Calculated properties

Within rev-vdW-DF2, CoRhP (F4̄3m, #216) is found to have a N(E) within ~0.2 eV of E_F of 0.437 states/eV per atom and an average electron speed at the Fermi level of 6.115 10⁵ m/s.
Within r2SCAN, PtHoSb (F4̄3m, #216) (T = 600 K) is found to have a frequency at which the normalised accumulated lattice thermal conductivity for 100 nm crystallites reaches 50% of 65 cm⁻¹ and a frequency at which the normalised accumulated lattice thermal conductivity for 100 nm crystallites reaches 90% of 135 cm⁻¹.
Within r2SCAN with HSE06 band edges, a hydrogen interstitial defect (Hᵢ) in feldspar-type Ga₂SrSi₂O₈ (under the most favorable growth conditions for the defect) is found to have a defect formation energy at the valence band maximum (q = +1) of -2.46 eV and a defect formation energy at the valence band maximum (q = -1) of 5.54 eV.
Tl₃AgNa₂S₆ (C2/m, #12) (+0.75% (001) biaxial strain) was studied in HSE06, where its cell volume per atom equals 21.9 Å3/atom.
The (001) surface of Sr3Sn2O7 (Cmcm) (ending in half a plane of O over Sr3Sn2O3) was studied in r2SCAN, where its surface energy per unit area equals 1.27 J/m2.
MnHfN2 (P63mc) was studied in HSE06, where its computed E_g (direct) equals 2.52 eV.
Al₃PdIr₂ (P4/mmm, #123) was studied in r2SCAN, where its lightness (L*) equals 76, its redness (a*) equals 0.00, its CIELAB b* equals 11 and its CIELAB chroma C* equals 11.
Interstitial magnesium (Mgᵢ) in ZnMgO₂ (P3m1, #156) (under the most favorable growth conditions for the defect) was studied in r2SCAN with HSE06 band edges (remark: further charges may be stable), where its formation energy with the Fermi level at midgap equals 1.88 eV.
Pt₅Ni₂Co₂ (C2/m, #12) was studied in r2SCAN, where its average partial charge on cobalt by Bader partitioning equals 0.62 e, its average partial charge on nickel by Bader partitioning equals 0.38 e and its average partial charge on platinum by Bader partitioning equals -0.40 e.
C₆H₁₁N₉O₁₀ (P2₁, #4) was studied in HSE06, where its computed E_g (direct) equals 3.60 eV and its computed band gap in the presence of spin-orbit coupling equals 3.54 eV.
AmAlO₃ (I4/mcm, #140) was studied in r2SCAN, where its D(E_F) with spin-orbit interaction equals 0.23 per eV per atom.
the gallium nitride/Al₀.₈Sm₀.₂O₁.₀₉N₀.₂₇ interface was studied in r2SCAN with hybrid band edges (remark: a learned potential made the glass; this method failed a lab check: barrier for electrons; 4f levels left out), where its conduction band offset (CBO, Al₀.₈Sm₀.₂O₁.₀₉N₀.₂₇ minus GaN) equals 1.84 eV.
NiRhAl2 (P4/mmm) was studied in r2SCAN, where its imaginary dielectric function ε_2 (interband only) at 3 eV equals 9.8 and its imaginary dielectric function ε_2 (interband only) at 5 eV equals 5.7.
Mn₄Cu₃SrO₁₂ (Im3̄, #204) was studied in r2SCAN+U, where its heat of formation equals -1.71 eV/atom.
TiLuNO₂ (Imma, #74) was studied in WC, where its computed minimum direct band gap equals 0.319 eV.
kilchoanite (Ca₃Si₂O₇) was studied in r2SCAN with spin–orbit coupling, where its spin splitting ΔE_VB equals 1 meV and its SOC-induced conduction-band spin splitting equals 0.00 meV.